compound & space group & functional & remark & result \\
\hline
BaLaKS3 & Cmcm & WC & doubtful: the cell's symmetry or starting geometry may have kept it from a lower structure & unit cell volume 1314 Å³; number of atoms in the cell 24; volume per atom 54.76 Å³ \\
Cd2ZrO4 & P4322 & MACE-MPA-0 (machine-learned potential) & - & unit cell volume 416.2 Å³; number of atoms in the cell 28; volume per atom 14.86 Å³ \\
LuIrO4 & Cmc21 & r2SCAN & - & unit cell volume (Z = 4) 297.1 Å³ \\
KHClI & Pm & PET-OMat-S (machine-learned potential) & - & unit cell volume (Z = 1) 155.9 Å³ \\
RuPt8 & I4/mmm & PET-OMAD-S (machine-learned potential) & - & unit cell volume (Z = 2) 266.4 Å³ \\
Mn6S4SeTe & Cm & PBEsol & not the ground state & unit cell volume 533.4 Å³; number of atoms in the cell 24 \\
M'-type GdTaO4 & - & HSE06 & - & unit cell volume 151.9 Å³; number of atoms in the cell 12 \\
HfZrAsP & P-3m1 & PBEsol & - & unit cell volume (8 atoms) 148.5 Å³ \\
CoRhFeGa & Pmmm & LDA & - & unit cell volume 47.71 Å³; number of formula units Z 1; volume per atom 11.93 Å³ \\
La2InTe & Pmmm & r2SCAN+rVV10 & - & unit cell volume 137.6 Å³; number of formula units Z 1; volume per atom 34.40 Å³ \\
K4PbI6 & Pbam & PBEsol & - & unit cell volume 892.2 Å³; number of atoms in the cell 22 \\
CaAlF5 & Immm & PBEsol & - & unit cell volume (14 atoms) 187.3 Å³ \\
AlB2-type ScB2 & P6/mmm & PBE & - & unit cell volume 30.07 Å³; number of formula units Z 1 \\
Ta11TcGe24 & C222 & PBEsol & - & unit cell volume (72 atoms) 1130 Å³ \\
NaAsI4 & C2/c & r2SCAN+rVV10 & - & unit cell volume (24 atoms) 885.4 Å³ \\
FeB-type LaSi & - & optB88-vdW & - & unit cell volume 205.5 Å³; number of formula units Z 4; volume per atom 25.69 Å³ \\
Nb & - & PBEsol & - & unit cell volume (2 atoms) 34.85 Å³ \\
NbWS3Se & P3m1 & rev-vdW-DF2 & - & unit cell volume 115.3 Å³; number of formula units Z 1; volume per atom 19.22 Å³ \\
VNbC2 & P-6m2 & PET-OMat-S (machine-learned potential) & - & unit cell volume 41.86 Å³; number of formula units Z 1 \\
Li2Mg2AlGaO6 & C2 & PBEsol & - & unit cell volume 206.7 Å³; number of formula units Z 2; volume per atom 8.614 Å³ \\
Pt3CuAl4 & R3 & EAM (force field) & - & unit cell volume (hexagonal axes, 24 atoms) 357.3 Å³ \\
RuNiSi2 & P21 & MACE-MPA-0+D3(BJ) (machine-learned potential) & - & unit cell volume 94.11 Å³; number of atoms in the cell 8 \\
Y23Ir20 & P-3m1 & r2SCAN & - & unit cell volume 905.1 Å³; number of formula units Z 1; volume per atom 21.05 Å³ \\
CuTi2O2(PO4)2 & P21/c & r2SCAN & - & unit cell volume (30 atoms) 339.0 Å³ \\